| Compound | Method | Si 2p XPS shift of the left-hand atom [eV] | Right-atom Si 2p BE shift [eV] |
|---|---|---|---|
| H3C–Si–O–Si(NH)–NH2 dimers | Quantum ESPRESSO (PBE, equivalent core) | 1.36 | 1.88 |
| +1% strained surface of H3CO–Si–CH2–Si–NH2 dimers | Quantum ESPRESSO (PBE, equivalent core) | 1.16 | 0.72 |
| H3C–Si(O)(O)–S–Si–OH dimer on a surface strained by +0.5% | VASP (PBE, half hole) | 3.14 | 1.39 |